Calculated properties

r²SCAN+U+rVV10 predicts that FeHO2 in Cmc2_1 has an exfoliation energy of 58.7 meV/Å², an exfoliation energy of 87 meV/atom, a layer ionisation energy of 5.76 eV and a layer electron affinity of 3.37 eV.

DFT (r2SCAN) predicts that N4Sc3Zr2 (001) in C2/m has a surface energy of 2.09 J/m2.